Simulation summary

According to r2SCAN meta-GGA, amorphous titanium zirconium hafnium oxide (Ti<sub>0.5</sub>Zr<sub>0.45</sub>Hf<sub>0.05</sub>O<sub>2</sub>) (remark: a learned potential made the glass) has a low-frequency dielectric constant of 26.4.